Computed values

Calculations on Zr2N (R-3m) with r2SCAN yield an Im ε_inter at ħω = 0.5 eV of 50, an Im ε_inter at ħω = 0.75 eV of 41, an Im ε_inter at ħω = 1 eV of 28, an Im ε_inter at ħω = 1.25 eV of 21, an Im ε_inter at ħω = 1.5 eV of 21 and an Im ε_inter at ħω = 2 eV of 17.